r²SCAN gives FeGe2Y (space group Pnma) a plasma frequency of 2.01 eV, an rms Fermi velocity ⟨v_F²⟩^(1/2) of 2.91 ×10⁵ m/s, a product of resistivity and mean free path of 38.1 ×10⁻¹⁶ Ω m², a smallest principal plasma frequency of 1.92 eV, a largest principal plasma frequency of 2.09 eV and a product of resistivity and electron mean free path along the most favourable axis of 37.0 ×10⁻¹⁶ Ω m².
r²SCAN gives BiCeN2Np (space group I4mm) a plasma frequency of 3.51 eV, an rms Fermi velocity ⟨v_F²⟩^(1/2) of 5.18 ×10⁵ m/s, a product of resistivity and mean free path of 25.3 ×10⁻¹⁶ Ω m², a smallest principal plasma frequency of 0.46 eV, a largest principal plasma frequency of 4.28 eV and a product of resistivity and electron mean free path along the most favourable axis of 17.2 ×10⁻¹⁶ Ω m².
r²SCAN gives La8RhPt5 (space group I-4) a plasma frequency of 1.98 eV, an rms Fermi velocity ⟨v_F²⟩^(1/2) of 1.90 ×10⁵ m/s, a product of resistivity and mean free path of 27.1 ×10⁻¹⁶ Ω m², a smallest principal plasma frequency of 1.94 eV, a largest principal plasma frequency of 2.00 eV and a product of resistivity and electron mean free path along the most favourable axis of 26.7 ×10⁻¹⁶ Ω m².
r²SCAN gives Ca4Pd2Zn3 (space group C2/m) a plasma frequency of 3.62 eV, an rms Fermi velocity ⟨v_F²⟩^(1/2) of 4.84 ×10⁵ m/s, a product of resistivity and mean free path of 19.7 ×10⁻¹⁶ Ω m², a smallest principal plasma frequency of 3.08 eV, a largest principal plasma frequency of 4.02 eV and a product of resistivity and electron mean free path along the most favourable axis of 16.7 ×10⁻¹⁶ Ω m².
r²SCAN predicts that AsPZr (space group P4/nmm) has a plasma frequency of 5.03 eV, an rms Fermi velocity ⟨v_F²⟩^(1/2) of 7.04 ×10⁵ m/s, a product of resistivity and mean free path of 15.3 ×10⁻¹⁶ Ω m², a smallest principal plasma frequency of 2.11 eV, a largest principal plasma frequency of 5.98 eV and a product of resistivity and electron mean free path along the most favourable axis of 11.0 ×10⁻¹⁶ Ω m².
r²SCAN gives Ca2MgSi3Zn4 (space group P-4m2) a plasma frequency of 3.71 eV, an rms Fermi velocity ⟨v_F²⟩^(1/2) of 7.02 ×10⁵ m/s, a product of resistivity and mean free path of 26.8 ×10⁻¹⁶ Ω m², a smallest principal plasma frequency of 1.47 eV, a largest principal plasma frequency of 4.43 eV and a product of resistivity and electron mean free path along the most favourable axis of 19.3 ×10⁻¹⁶ Ω m².
r²SCAN gives AlHfInSc (space group P4mm) a plasma frequency of 4.06 eV, an rms Fermi velocity ⟨v_F²⟩^(1/2) of 4.38 ×10⁵ m/s, a product of resistivity and mean free path of 14.3 ×10⁻¹⁶ Ω m², a smallest principal plasma frequency of 2.81 eV, a largest principal plasma frequency of 4.56 eV and a product of resistivity and electron mean free path along the most favourable axis of 11.7 ×10⁻¹⁶ Ω m².
r²SCAN predicts that AgAl2 (space group P3m1) has a plasma frequency of 6.34 eV, an rms Fermi velocity ⟨v_F²⟩^(1/2) of 9.55 ×10⁵ m/s, a product of resistivity and mean free path of 12.4 ×10⁻¹⁶ Ω m², a smallest principal plasma frequency of 5.58 eV, a largest principal plasma frequency of 6.69 eV and a product of resistivity and electron mean free path along the most favourable axis of 11.3 ×10⁻¹⁶ Ω m².